InSn3Sb (C2/m) was studied in HSE06 with spin-orbit coupling, where its E_inv (HSE06, negative for inverted bands) equals -0.41 eV.